Calculated properties

r²SCAN predicts that SrPbLuTaO6 (P21) has a unit cell volume of 281.0 Å³ and a number of formula units Z of 2.
PET-MAD-S 1.6 (machine-learned potential) predicts that VGeSi (I4mm, No. 107) has a unit cell volume of 79.90 Å³, a number of atoms in the cell of 6 and a volume per atom of 13.32 Å³.
GGA-PBE predicts that Co5B2P (I4/mcm, No. 140) has a unit cell volume (Z = 4) of 292.5 Å³.
r²SCAN predicts that Hf4Nb2CN5 (P-3m1) has a unit cell volume (Z = 1) of 136.3 Å³.
PET-OMat-S (machine-learned potential) gives Zr10Ge7 (P-31m) a unit cell volume (17 atoms) of 334.3 Å³ and a volume per atom of 19.67 Å³.
PET-MAD-S 1.6+D3(BJ) (machine-learned potential) gives Bi4Sb2Te9 (Cm, No. 8) a unit cell volume of 1030 Å³ and a number of atoms in the cell of 30.
r2SCAN+rVV10 gives In4LaRbI8 (P1, No. 1) a unit cell volume of 553.3 Å³, a number of atoms in the cell of 14 and a volume per atom of 39.52 Å³.
r²SCAN gives β-MnO2 (P42/mnm) a unit cell volume (6 atoms) of 54.97 Å³.
GGA-PBE predicts that zincblende magnesium telluride has a unit cell volume of 274.9 Å³, a number of formula units Z of 4 and a volume per atom of 34.36 Å³.
PET-OMAD-S (machine-learned potential) gives AlY2N3 (P-3m1, No. 164) a unit cell volume (Z = 1) of 73.52 Å³.
AM05 gives CdBi3N (Pm-3m) a unit cell volume of 119.5 Å³, a number of atoms in the cell of 5 and a volume per atom of 23.91 Å³.
GGA-PBEsol predicts that BiRh4Zr4Sb3 (P-43m, No. 215) has a unit cell volume (12 atoms) of 247.5 Å³ and a volume per atom of 20.62 Å³.
HSE gives cuprite (dicopper oxide) a unit cell volume of 78.48 Å³, a number of atoms in the cell of 6 and a volume per atom of 13.08 Å³.
GGA-PBE predicts that Ni2NaGe2 (I4/mmm, No. 139) has a unit cell volume of 165.6 Å³ and a number of atoms in the cell of 10.
r²SCAN gives CoZrScSi (Amm2, No. 38) a unit cell volume of 139.1 Å³ and a number of atoms in the cell of 8.
DFT-LDA gives ZrCl4 (zirconium(IV) chloride) (P2/c, No. 13) a unit cell volume of 250.2 Å³, a number of formula units Z of 2 and a volume per atom of 25.02 Å³.
r²SCAN gives Hf2CP (P63/mmc, No. 194) a unit cell volume (Z = 2) of 121.4 Å³ and a volume per atom of 15.17 Å³.
GGA-PBEsol gives TaTeSe (P-3m1, No. 164) a unit cell volume of 144.1 Å³ and a number of formula units Z of 2.
SevenNet-0 (machine-learned potential) gives SrPtPdO6 (P312) a unit cell volume of 130.5 Å³ and a number of atoms in the cell of 9.
rev-vdW-DF2 gives FeTi4 (I4/m, No. 87) a unit cell volume (10 atoms) of 150.4 Å³.
vdW-DF2 predicts that PSeCl (P21/m, No. 11) has a unit cell volume of 154.3 Å³ and a number of formula units Z of 2.
GGA-PBEsol gives In2B5Sb7 (R3m, No. 160) a unit cell volume (hexagonal axes, Z = 3) of 900.9 Å³.
r²SCAN gives ordered Ba0.5Ca0.5S (Pnma, No. 62) a unit cell volume (16 atoms) of 455.2 Å³.
DFT-LDA gives P2Se (P21/m, No. 11) a unit cell volume of 117.8 Å³ and a number of atoms in the cell of 6.